Simulation summary

Within r²SCAN with HSE06 band edges, a substitutional nitrogen impurity at the oxygen site in AlO₄V (I-4) (at the allowed chemical potentials that minimize its formation energy) is found to have a formation energy with Fermi level at valence band top (charge +1) of 3.41 eV, a formation energy with Fermi level at valence band top (charge 0) of 4.67 eV and a formation energy with Fermi level at valence band top (charge -1) of 7.62 eV.
Si on Sb's site in Mg2InSbN4 (Pmn21) (in equilibrium with the phases into which the crystal would decompose) was studied in r²SCAN with HSE06 band edges, where its formation energy with Fermi level at valence band top (charge +3) equals 1.71 eV, its formation energy with Fermi level at valence band top (charge +2) equals 1.59 eV, its formation energy with Fermi level at valence band top (charge 0) equals 1.88 eV and its formation energy with Fermi level at valence band top (charge -1) equals 2.93 eV.
Within r²SCAN with HSE06 band edges, a missing zinc atom in stannite-type Ag₂S₄SnZn (at the allowed chemical potentials that minimize its formation energy) (remark: further charges may be stable) is found to have a formation energy with Fermi level at valence band top (charge +2) of 2.32 eV, a formation energy with Fermi level at valence band top (charge -1) of 1.86 eV and a formation energy with Fermi level at valence band top (charge -2) of 2.78 eV.
A substitutional samarium impurity at the lanthanum site in La₂S₃ (Pnma) (4c position, (x, y, z) = (0.26, 0.25, 0.96), growth chemical potentials minimizing the defect's E_form) was studied in r²SCAN+rVV10 with HSE06 band edges, where its formation energy with Fermi level at valence band top (charge +2) equals 0.32 eV, its formation energy with Fermi level at valence band top (charge +1) equals -0.07 eV and its formation energy with Fermi level at valence band top (charge 0) equals 0.07 eV.
A missing cadmium atom in CdSSe₄Zn₄ (Imm2) (at the allowed chemical potentials that minimize its formation energy) was studied in r²SCAN with HSE06 band edges (remark: further charges may be stable), where its formation energy with Fermi level at valence band top (charge +2) equals 1.58 eV, its formation energy with Fermi level at valence band top (charge 0) equals 2.29 eV, its formation energy with Fermi level at valence band top (charge -1) equals 2.59 eV and its formation energy with Fermi level at valence band top (charge -2) equals 3.61 eV.
A missing phosphorus atom in AgP₂ScSe₆ (P-31c) (at the allowed chemical potentials that minimize its formation energy) was studied in r²SCAN+rVV10 with HSE06 band edges, where its formation energy with Fermi level at valence band top (charge +1) equals 0.94 eV, its formation energy with Fermi level at valence band top (charge 0) equals 1.94 eV and its formation energy with Fermi level at valence band top (charge -1) equals 3.12 eV.
Within r²SCAN with HSE06 band edges, a substitutional carbon impurity at the oxygen site in BaO₅Si₂ (Pnma) (4c position, (x, y, z) = (0.34, 0.25, 0.04), growth chemical potentials minimizing the defect's E_form) (remark: further charges may be stable) is found to have a formation energy with Fermi level at valence band top (charge +2) of 2.33 eV, a formation energy with Fermi level at valence band top (charge +1) of 3.20 eV, a formation energy with Fermi level at valence band top (charge 0) of 4.01 eV, a formation energy with Fermi level at valence band top (charge -1) of 7.65 eV and a formation energy with Fermi level at valence band top (charge -2) of 12.72 eV.
Within r²SCAN+rVV10 with HSE06 band edges, a substitutional lithium impurity at the magnesium site in Mg₄SSe₂Te (P-4m2) (2g site at (0, 0.5, 0.15), under growth conditions most favorable to the defect) (remark: further charges may be stable) is found to have a formation energy with Fermi level at valence band top (charge 0) of 0.66 eV and a formation energy with Fermi level at valence band top (charge -1) of 1.76 eV.
Within r²SCAN with HSE06 band edges, a substitutional fluorine impurity at the oxygen site in HfO₄Zr (P-1) (Wyckoff position 2i (0.43, 0.17, 0.34), at the chemical potential limit that most favours the defect) (remark: further charges may be stable) is found to have a formation energy with Fermi level at valence band top (charge +1) of -4.25 eV and a formation energy with Fermi level at valence band top (charge 0) of 0.63 eV.
A missing sulfur atom in sarabauite CaO₁₀S₆Sb₁₀ (8f site at (0.2, 0.48, 0.97), most favorable growth conditions for the defect) was studied in r²SCAN with HSE06 band edges (remark: further charges may be stable; The perfect crystal gains by a distortion that a defect or a carrier set off in another calculation, so it is probably unstable at 0 K, and these numbers are for the undistorted form), where its formation energy with Fermi level at valence band top (charge +2) equals -1.47 eV, its formation energy with Fermi level at valence band top (charge +1) equals 0.03 eV and its formation energy with Fermi level at valence band top (charge 0) equals 0.81 eV.
Within r²SCAN with HSE06 band edges, a substitutional nitrogen impurity at the sulfur site in MgS (F-43m) (at the allowed chemical potentials that minimize its formation energy) (remark: further charges may be stable) is found to have a formation energy with Fermi level at valence band top (charge +1) of 2.02 eV, a formation energy with Fermi level at valence band top (charge 0) of 2.55 eV and a formation energy with Fermi level at valence band top (charge -1) of 3.97 eV.
Within r²SCAN with HSE06 band edges, a substitutional magnesium impurity at the copper site in wurtzstannite Cu₂S₄SnZn (at the allowed chemical potentials that minimize its formation energy) (remark: further charges may be stable) is found to have a formation energy with Fermi level at valence band top (charge +1) of -0.08 eV.
An interstitial molybdenum atom in diamond-cubic Ge (Fd-3m) (at the allowed chemical potentials that minimize its formation energy) was studied in r²SCAN with HSE06 band edges, where its formation energy with Fermi level at valence band top (charge +3) equals 4.59 eV, its formation energy with Fermi level at valence band top (charge +2) equals 4.09 eV, its formation energy with Fermi level at valence band top (charge +1) equals 4.05 eV, its formation energy with Fermi level at valence band top (charge 0) equals 4.39 eV and its formation energy with Fermi level at valence band top (charge -1) equals 5.35 eV.
Within r²SCAN+rVV10 with HSE06 band edges, Mn on Ge's site in alpha-GeTe (R3m) (in the growth that favours it most) is found to have a formation energy with Fermi level at valence band top (charge -3) of 3.02 eV.
Within r²SCAN with HSE06 band edges, a substitutional nitrogen impurity at the silicon site in Al₂Ru₃Si₃ (P-1) (Wyckoff position 2i (0.27, 0.03, 0.52), at the chemical potential limit that most favours the defect) (remark: further charges may be stable) is found to have a formation energy with Fermi level at valence band top (charge -3) of 5.44 eV.
A missing carbon atom in C₆H₄Ag₂N₂O₅ (P2₁/c) (Wyckoff 4e, x = 0.37, y = 0.16, z = 0.28, equilibrated with the competing phases the compound would decompose into) was studied in r²SCAN+rVV10 with HSE06 band edges (remark: Its formation energy is below zero at every Fermi level, so either the crystal takes up this defect in bulk, or a competing phase that would limit it isn't listed), where its formation energy with Fermi level at valence band top (charge 0) equals -0.17 eV.
Within r²SCAN with HSE06 band edges, the calcium self-interstitial in CaGeO₃ (I4₁/a) (at the allowed chemical potentials that minimize its formation energy) is found to have a formation energy with Fermi level at valence band top (charge 0) of 6.28 eV.
A substitutional magnesium impurity at the scandium site in SbScSe₃ (P2₁/m) (at the allowed chemical potentials that minimize its formation energy) was studied in r²SCAN+rVV10 with HSE06 band edges, where its formation energy with Fermi level at valence band top (charge 0) equals 0.06 eV and its formation energy with Fermi level at valence band top (charge -1) equals 0.09 eV.
The aluminum self-interstitial in rocksalt AlN (at the allowed chemical potentials that minimize its formation energy) was studied in r²SCAN with HSE06 band edges (remark: further charges may be stable), where its formation energy with Fermi level at valence band top (charge -3) equals 32.04 eV.
Within r²SCAN with HSE06 band edges, a missing selenium atom in Ag₂AlBSe₄ (I-4) (at the allowed chemical potentials that minimize its formation energy) is found to have a formation energy with Fermi level at valence band top (charge +2) of 1.04 eV, a formation energy with Fermi level at valence band top (charge +1) of 2.34 eV, a formation energy with Fermi level at valence band top (charge 0) of 2.38 eV, a formation energy with Fermi level at valence band top (charge -1) of 4.08 eV, a formation energy with Fermi level at valence band top (charge -2) of 6.35 eV and a formation energy with Fermi level at valence band top (charge -3) of 9.40 eV.
Within r²SCAN+rVV10 with HSE06 band edges, F on Te's site in MgCd3Te4 (P-43m) (in the growth that favours it most) is found to have a formation energy with Fermi level at valence band top (charge +1) of 1.19 eV, a formation energy with Fermi level at valence band top (charge 0) of 2.93 eV, a formation energy with Fermi level at valence band top (charge -1) of 3.89 eV and a formation energy with Fermi level at valence band top (charge -2) of 6.49 eV.
A substitutional nitrogen impurity at the oxygen site in Ca₂O₁₀Si₂SnTi (P-1) (Wyckoff position 2i (0.1, 0.68, 0.87), at the chemical potential limit that most favours the defect) was studied in r²SCAN with HSE06 band edges (remark: further charges may be stable), where its formation energy with Fermi level at valence band top (charge +1) equals 1.73 eV, its formation energy with Fermi level at valence band top (charge 0) equals 3.44 eV and its formation energy with Fermi level at valence band top (charge -1) equals 5.56 eV.
Within r²SCAN+rVV10 with HSE06 band edges, a substitutional nitrogen impurity at the selenium site in Mg₄SSe₃ (Pmn2₁) (Wyckoff position 4b at (0.25, 0.33, 0.12), most favourable chemical potential limit for the defect) is found to have a formation energy with Fermi level at valence band top (charge 0) of 2.60 eV and a formation energy with Fermi level at valence band top (charge -1) of 3.41 eV.
Within r²SCAN with HSE06 band edges, interstitial Zn in α-quartz SiO2 (P3221) (in the growth that favours it most) (remark: further charges may be stable) is found to have a formation energy with Fermi level at valence band top (charge +2) of -5.02 eV, a formation energy with Fermi level at valence band top (charge +1) of -0.47 eV and a formation energy with Fermi level at valence band top (charge 0) of 4.34 eV.